First-principles data

Calculations on orthorhombic Co₂AlO₄ (space group #74) with r2SCAN+U yield a mass density of 5.23 g/cm^3 and a formation energy ΔE_cp relative to the most competing phases of -3 meV/atom.
With r²SCAN, we obtain for rhombohedral Sc(H₂PO₂)₃ (space group #148) a mass density of 2.16 g/cm^3, a formation energy ΔE_cp relative to the most competing phases of 35 meV/atom and an atomisation energy per atom of 4.40 eV per atom.
With r²SCAN, we obtain for orthorhombic EuPdPt (space group #63) a mass density of 12.89 g/cm^3, an atomisation energy per atom of 4.87 eV per atom and a DOS at E_F of 0.73 per eV per atom.
With r²SCAN, we obtain for chalcopyrite lithium gallium ditelluride a mass density of 4.59 g/cm^3, a formation energy ΔE_cp relative to the most competing phases of -30 meV/atom and an atomisation energy per atom of 2.98 eV per atom.
When KLaSiS4 (monoclinic) is measured, the density is 3.127 g/cm³ (single crystal, from X-ray cell). Calculations on KLaSiS4 (space group P21) with r2SCAN+rVV10 yield a mass density of 3.12 g/cm^3, a formation energy ΔE_cp relative to the most competing phases of -41 meV/atom and an atomisation energy per atom of 4.89 eV per atom.
In the lab, Rh3Pb2Se2 (R-3m) shows a density of 10.63 g/cm³ (experimental density). With r²SCAN, we obtain for rhombohedral Rh₃Pb₂Se₂ (space group #166) a mass density of 10.42 g/cm^3, a formation energy ΔE_cp relative to the most competing phases of -2 meV/atom, an atomisation energy per atom of 4.25 eV per atom and a DOS at E_F of 0.41 per eV per atom.
Calculations on cubic Ag₃CuBr₄ (space group #221) with r2SCAN+rVV10 yield a mass density of 6.50 g/cm^3, a formation energy ΔE_cp relative to the most competing phases of 76 meV/atom and an atomisation energy per atom of 2.79 eV per atom.
Calculations on L12 Pt₃Sn (space group #221) with r²SCAN yield a mass density of 17.92 g/cm^3, a formation energy ΔE_cp relative to the most competing phases of -48 meV/atom, an atomisation energy per atom of 5.47 eV per atom and a DOS at E_F of 0.30 per eV per atom.
Calculations on trigonal ordered In₀.₅Sc₀.₅N (space group #156) with GGA-PBEsol yield a mass density of 5.304 g/cm^3, a mean nearest-neighbor separation of 2.107 Å, a lattice parameter along the a axis of 3.529 Å, a c of 5.450 Å and an average Sc-site bond length (4 nearest neighbors) of 2.099 Å.
Calculations on ScInTe2 (space group P-3m1) with r2SCAN+rVV10 yield a mass density of 5.61 g/cm^3, an atomisation energy per atom of 3.93 eV per atom and a DOS at E_F of 0.125 per eV per atom.
With r²SCAN, we obtain for rhombohedral HgHfO₃ (space group #167) a mass density of 10.87 g/cm^3, a formation energy ΔE_cp relative to the most competing phases of 74 meV/atom and an atomisation energy per atom of 5.44 eV per atom.
With r2SCAN+rVV10, we obtain for tetragonal YMnSi (space group #129) a mass density of 4.98 g/cm^3, a formation energy ΔE_cp relative to the most competing phases of -21 meV/atom, an atomisation energy per atom of 4.89 eV per atom and a DOS at E_F of 0.39 per eV per atom.